With DFT-PBE, we obtain for antifluorite Rb<sub>2</sub>Se [Fm-3m, no. 225] a conventional cell volume of 534.4 Å³, a number of formula units Z of 4 and a volume per atom of 44.54 Å³.
Calculations on Sr<sub>2</sub>W<sub>3</sub>O<sub>8</sub> [C2/m, no. 12] with DFT-r2SCAN yield a cell volume (26 atoms) of 347.6 Å³.
Calculations on HfW<sub>2</sub>VC<sub>4</sub> [P4/mmm, no. 123] with r²SCAN+SOC yield a cell volume V of 83.97 Å³, a number of formula units Z of 1 and a volume per atom of 10.50 Å³.
Calculations on Ag<sub>6</sub>Si [P4/mmm, no. 123] with DFT-PBEsol yield a cell volume V (Z = 1) of 119.7 Å³.